With DFT-r2SCAN, we obtain for triclinic LiTiO(PO4) in No. 2 an electron effective mass m* of 6.40 m_0.
With r2SCAN+D3(BJ)-ATM, we obtain for orthorhombic BaSrO4 in No. 47 (1 + 1 superlattice) (remark: doubtful) an electron effective mass m* of 0.73 m_0.